hexagonal CaYPd$_{4}$Zn$_{2}$ intermetallic (P$\bar{6}$m2, No. 187); TM; unit cell volume (Z = 1): 147.6 Å³
BaPdGeSi2 (I4mm); optB88-vdW; unit cell volume: 215.2 Å³; number of formula units Z: 2
tetragonal iron gallium germanide Fe$_{6}$GaGe (P4/mmm, No. 123); PBEsol; unit cell volume: 92.79 Å³; number of formula units Z: 1
monoclinic indium lithium oxide In$_{3}$Li$_{5}$O$_{4}$ (C2/m, No. 12); PBE; unit cell volume (24 atoms): 335.5 Å³
TiIr5 (F-43m); LDA; unit cell volume (Z = 4): 358.7 Å³
Fe4S2TeSe (P-6m2); MACE-MPA-0 (machine-learned potential); unit cell volume: 120.0 Å³; number of atoms in the cell: 8; volume per atom: 14.99 Å³
orthorhombic hafnium bismuth antimonide HfBi$_{2}$Sb (Cmc2$_{1}$, No. 36); PBEsol; unit cell volume: 414.7 Å³; number of formula units Z: 4
monoclinic Ge$_{2}$Si$_{5}$Sn (Cm, No. 8); HSE06; unit cell volume: 378.6 Å³; number of formula units Z: 2
trigonal C$_{4}$MoNb$_{7}$ (P3m1, No. 156); PET-MAD-S 1.6 (machine-learned potential); unit cell volume (Z = 1): 167.4 Å³; volume per atom: 13.95 Å³
monoclinic yttrium bismuth telluride Y$_{3}$BiTe$_{2}$ (C2/m, No. 12); PBEsol; unit cell volume: 346.2 Å³; number of atoms in the cell: 12
orthorhombic sodium lanthanum titanium oxide NaLaTi$_{2}$O$_{6}$ (Amm2, No. 38); PBE; unit cell volume: 239.6 Å³; number of atoms in the cell: 20
C15 Co$_{2}$Ta; RPBE; unit cell volume (24 atoms): 310.6 Å³; volume per atom: 12.94 Å³